Computed values

Sr3LaAlNb4SiO14 in P21 was studied in r2SCAN meta-GGA, where its unit cell volume equals 645.1 Å³ and its number of atoms in the cell equals 48.
HfTiNb2N4 in Pmm2 was studied in PET-MAD-S 1.6 (machine-learned potential), where its unit-cell volume (8 atoms) equals 85.92 Å³.
Within GGA-PBEsol, LaPdPtGe2 in C2 is found to have a volume of the conventional unit cell (30 atoms) of 571.9 Å³.
Within r2SCANh, BaSrO2 in R-3m is found to have a volume of the conventional unit cell (hexagonal axes, 12 atoms) of 228.7 Å³.